First-principles data

[HSE06] scheelite SmVO4, holes: Seebeck coefficient at 600 K (doping 1e+18 per cm³) = 818 μV/K, Seebeck coefficient at 600 K (doping 1e+19 per cm³) = 620 μV/K, Seebeck coefficient at 600 K (doping 1e+20 per cm³) = 422 μV/K, Seebeck coefficient at 600 K (doping 1e+21 per cm³) = 227 μV/K
[r2SCAN] FeNi2Pd (space group P4/mmm): largest atomic moment = 3.34 μB, magnetisation = 1.25 T, size of the spin polarisation at Fermi level = 52 %, lead of parallel spins over the best other order = 105 meV per magnetic atom
[HSE06] Sc2O2Te (space group I4/mmm), (001) surface, ending in half a plane of Te over Sc, from the bulk band edges: surface electron affinity = 5.4 eV
[r2SCAN+rVV10] Cu2MnSnTe3S (space group Cm): mean phonon frequency (Cu) = 120 cm-1, mean phonon frequency (Mn) = 154 cm-1, mean phonon frequency (Sn) = 129 cm-1, mean phonon frequency (Te) = 112 cm-1, mean phonon frequency (S) = 251 cm-1
[r2SCAN] ScNbSb (space group I4/mmm): electrons per atom (filled shells, Sc 3d) = 2.0, band centre from the Fermi level (filled shells, Sc 3d) = -1.71 eV, electrons per atom (filled shells, Nb 4d) = 4.4, band centre from the Fermi level (filled shells, Nb 4d) = -1.94 eV, electrons per atom (filled shells, Sb 5s) = 1.5, band centre from the Fermi level (filled shells, Sb 5s) = -10.27 eV
[HSE06 + spin-orbit coupling] Mg2Cd3TeS4 (space group I-4m2), conduction electrons: Seebeck coefficient at 900 K (doping 1e+18 per cm³) = -431 μV/K, Seebeck coefficient at 900 K (doping 1e+19 per cm³) = -240 μV/K, Seebeck coefficient at 900 K (doping 1e+20 per cm³) = -88 μV/K
[r2SCAN + spin-orbit coupling] K2BeSnSe4 (space group I-4): valence spin splitting = 9 meV, valence spin splitting coefficient α = 0.19 eV Å, conduction spin splitting = 0.00 meV, conduction spin splitting coefficient α = 0.07 eV Å
[r2SCAN] ErZnGa (space group P63/mmc): nearest neighbours (Zn–Ga) = 2.50 Å, nearest neighbours (Er–Zn) = 3.08 Å
[r2SCAN+U] Ni5O8 (space group R-3m), temperature: 300 (remark: without scattering by spins): lattice thermal conductivity in its best direction at 300 K by the Boltzmann equation in r2SCAN+U = 39.01 W/(m K), mean lattice thermal conductivity with one isotope of each element at 300 K by the Boltzmann equation in r2SCAN+U = 31.34 W/(m K), lattice thermal conductivity along a at 300 K by the Boltzmann equation in r2SCAN+U = 39.01 W/(m K), lattice thermal conductivity along b at 300 K by the Boltzmann equation in r2SCAN+U = 39.01 W/(m K), lattice thermal conductivity along c at 300 K by the Boltzmann equation in r2SCAN+U = 12.63 W/(m K)
[r2SCAN+rVV10 with HSE06 band edges] cubic TbMg (110)/hexagonal LiO (11-20) stack (remark: this method failed a lab check: a barrier's change between two metals on one substrate; 4f levels left out): electron barrier = 0.621 eV, hole barrier = 3.74 eV
[r2SCAN+rVV10] cubic C (111) on hexagonal GaN (0001)B, coincidence cell 4: shortest distance across = 1.50 Å
[HSE06] SrB2O4 (space group P21/c): computed least direct gap = 8.09 eV
[r2SCAN+SOC] SrLa3Al8 (space group P3m1): volume = 23 Å³ per atom
[r2SCAN] K2PdS8O26 (space group P-1): elastic constant (C24) = -0.9 GPa, elastic constant (C25) = -0.2 GPa, elastic constant (C26) = -0.7 GPa, elastic constant (C34) = 2.1 GPa, elastic constant (C35) = 2.1 GPa, elastic constant (C36) = 3.1 GPa
[r2SCAN] RbV4O10 (space group P21/m): density = 2.97 g/cm³, energy above competing phases = 14 meV/atom, cohesive energy = 5.73 eV/atom
[r2SCAN+rVV10] ZnCN2 (space group I-42d): computed least direct gap = 4.20 eV